Task: estimate the r2SCAN result for In4Au3AgBa2 [P-4m2].
Answer: calculated Eg 0.00 eV